Computed values

compound	symmetry	system	theory	result	experiment
MnNiF6	R-3	-	r²SCAN	net moment 0.62 μB per atom	saturation moment per atom = 0.569 μB (LiSbF6 type, 4.2 K, magnetization vs 1/H)
Al4CON2	I-42m	-	r²SCAN	bulk over shear modulus 1.70; longitudinal sound speed 10.3 km/s; transverse sound speed 5.92 km/s; mean sound speed 6.57 km/s; Debye temperature 885 K; minimum lattice thermal conductivity 2.5 W/(m K)	-
YAl7N8	Cm, monoclinic	-	r²SCAN	electron mass (along b) 0.29 m_e; electron mass (at 16° from the normal to the ab plane) 0.30 m_e; electron mass (at 16° from a) 0.32 m_e	-
YZnPb	P63/mmc, hexagonal	-	PET-OMAD-S (machine-learned potential)	lowest optical phonon at the zone centre (negative if imaginary) 44.89 cm⁻¹	-
TaMoN	P4/nmm, tetragonal	-	r²SCAN	elastic constant C33 525.8 GPa; elastic constant C44 148.7 GPa; Poisson's ratio (Hill average) 0.266; longitudinal speed of sound in a polycrystal 6.566 km/s; transverse speed of sound in a polycrystal 3.710 km/s; elastic Debye temperature 530.9 K	-
Al2TeS4	C2/m	-	r²SCAN+D3(BJ)-ATM+SOC	hole mass (harmonic mean over directions) 0.999 m_e	-
Hg2MnZnS2Se2	P1, triclinic	-	GGA-PBEsol	mean electron mass 0.08 electron masses	-
RuPS	P21/c	Br on S's site	HSE	transition level above valence band (+1/0) 0.64 eV; transition level below conduction band (+1/0) 0.60 eV; transition level above valence band (0/-1) 0.95 eV; transition level below conduction band (0/-1) 0.29 eV	-
PbCdSe2	P3m1, trigonal	-	GGA-PBEsol	mean electron mass 0.34 electron masses	-
Hf2ZrNi4As4	Pm, monoclinic	-	r²SCAN	shear modulus 69.9 GPa; Young's modulus 181 GPa; Poisson ratio 0.30; density 9.34 g/cm³; hydrostatic bulk modulus 148 GPa; universal anisotropy index 0.10	-
NpTe	Pm-3m	-	r²SCAN+rVV10	band centre from the Fermi level (filled shells, Te 5p) -3.75 eV	-
KRh2O4	Pm, monoclinic	-	r²SCAN	field gradient Vzz (K) -3.96 ×10²¹ V/m²; field gradient's asymmetry (K) 0.67; quadrupole coupling size (K) 5.77 MHz; highest NQR line (K) 3.09 MHz	-
Mg6ZnIn	P4/mmm, tetragonal	-	r²SCAN	elastic constant (C11) 68.1 GPa; elastic constant (C12) 33.5 GPa; elastic constant (C13) 35.0 GPa; elastic constant (C33) 65.1 GPa; elastic constant (C44) 27.0 GPa; elastic constant (C66) 27.5 GPa	-
VW2Al	P42/mmc	-	r²SCAN	volume 14.8 Å³ per atom	-
Ba8Bi4H2O	I4/mmm, tetragonal	-	r²SCAN+rVV10	energy above hull 6 meV/atom; cohesive energy 3.73 eV/atom; density 6.21 g/cm³; formation energy with spin-orbit coupling -1.348 eV/atom	-
ordered In0.5Al0.5O	R-3m, rhombohedral	-	r²SCAN	nearest neighbours (Al–O) 1.93 Å; nearest neighbours (In–O) 2.26 Å	-